We ran mBJ on CuMoO4 (Cmcm) and found that its magnetic moment is 0.17 μB/atom.
We ran r2SCAN on Y4AgSeS2 (P2/m) and found that its states at the Fermi level per eV per atom of its element (Ag 4d) is 0.049, its states at the Fermi level per eV per atom of its element (Y 4d) is 0.93, its states at the Fermi level per eV per atom of its element (Se 4p) is 0.10 and its states at the Fermi level per eV per atom of its element (S 3p) is 0.10.